First-principles data

## MAX-phase Ta$_{2}$GaC, N$_\text{i}$
DFT-r2SCAN results
N binding energy (one added atom): 0.61 eV
relaxation volume of one N interstitial: 5.0 Å³
N-induced change in net cell magnetic moment (one atom added): 0.00 μ_B